PbZn4S4Te (Imm2); r2SCAN; volume: 23.7 Å³ per atom
S3TaTl (Pnma); revPBE+D3; formation energy: -0.85 eV per atom